DFT results

Q: What does r2SCAN give for NdRe6Si2 (I4/mmm)?
A: The formation energy is -0.33 eV per atom.

Task: estimate the r2SCAN result for Sn$_3$Ge$_8$Si$_3$ (Cm) (remark: doubtful: it includes the strain energy of another functional's geometry).
Answer: formation energy 0.09 eV per atom

Q: What does r2SCAN give for Os$_3$Zr$_3$Si$_2$B (P-62m)?
A: The formation energy is -0.82 eV per atom.

Task: estimate the LDA result for Ta2WC3 (Cmcm) (remark: doubtful: it includes the strain energy of another functional's geometry).
Answer: formation energy -0.37 eV per atom

Task: estimate the r2SCAN result for ZnNaN (I4/mmm).
Answer: formation energy -0.13 eV per atom

Q: What does PBEsol give for Zn$_3$CaO$_4$ (R3m)?
A: The formation energy is -1.77 eV per atom.

Q: What does r2SCAN+rVV10 give for CsSbP$_2$S$_6$ (P2$_1$)?
A: The formation energy is -0.60 eV per atom.

Q: What does r2SCAN give for Pt$_2$TaLi (Cm)?
A: The formation energy is -0.59 eV per atom.

Q: What does r2SCAN give for ZrScN$_2$ (P4/mmm)?
A: The formation energy is -2.11 eV per atom.

Task: estimate the PBEsol result for ordered Cd$_{0.5}$Zn$_{0.5}$Te (P-4m2).
Answer: formation energy -0.37 eV per atom

Task: estimate the PBEsol result for AgCu4Al5 (Cm).
Answer: formation energy -0.18 eV per atom

Q: What does PBE give for Sn$_5$GaCs (I-4m2)?
A: The formation energy is -0.11 eV per atom.

Task: estimate the r2SCAN result for ScB3C (Pbam).
Answer: formation energy -0.28 eV per atom

Experimentally, NaAlO2 (Pna21) has a formation enthalpy of -1133 kJ/mol (298 K).
Task: estimate the r2SCAN result for sodium aluminate (P3$_1$21).
Answer: formation energy -2.75 eV per atom

Task: estimate the r2SCAN result for VLiF$_3$ (I4$_1$22).
Answer: formation energy -2.90 eV per atom

Q: What does r2SCAN give for Hf$_3$GeN (Cmcm)?
A: The formation energy is -1.24 eV per atom.

Q: What does r2SCAN give for NiMo (Pm-3m)?
A: The formation energy is 0.34 eV per atom.

Task: estimate the r2SCAN+rVV10 result for Be$_{10}$W$_2$C$_7$ (R3m).
Answer: formation energy -0.23 eV per atom

Measurements on UO2Br2 (phase not stated) find a formation enthalpy of -1132.6 kJ/mol (298 K).
Q: What does r2SCAN+rVV10 give for uranyl bromide (Cmmm)?
A: The formation energy is -2.29 eV per atom.

Q: What does PBE give for Fe$_2$Rb$_2$O$_3$F$_2$ (R32)?
A: The formation energy is -1.89 eV per atom.

Q: What does LAK give for ordered W$_{0.75}$Mo$_{0.25}$Ge$_{0.25}$Si$_{1.75}$ (Cm) (remark: doubtful: it includes the strain energy of another functional's geometry)?
A: The formation energy is -0.20 eV per atom.

Q: What does r2SCAN+U give for MnLa$_2$SiF$_4$ (P4/nmm)?
A: The formation energy is -3.10 eV per atom.

Task: estimate the HSE06+D3 result for Ca$_2$H$_2$O (P-3m1).
Answer: formation energy -1.63 eV per atom

Task: estimate the PBE result for Th2Al (I4/mcm).
Answer: formation energy -0.23 eV per atom